DFT results

vanadium iron silicide VFeSi2 [Immm, #71]
functional: r2SCAN
unit cell volume (Z = 12): 578.4 Å³

NaSrRh4B4 [F222]
functional: r2SCAN
volume of the unit cell (40 atoms): 581.2 Å³